We ran r2SCAN on HgMgS2 (P-4m2, #115) (remark: signs depend on the cell's orientation) and found that its r51^el is 2.33 pm/V and its r13^el is 2.18 pm/V.
When Li8N2Te (I4_1md, #109) is calculated with r2SCAN (remark: signs depend on the cell's orientation), the r13^el is 0.16 pm/V, the r33^el is -0.17 pm/V and the r51^el is 0.16 pm/V.